[DFT-PBEsol] monoclinic platinum palladium silicide (PtPdSi2) in P2_1/m: unit cell volume = 118.9 Å³, number of atoms in the cell = 8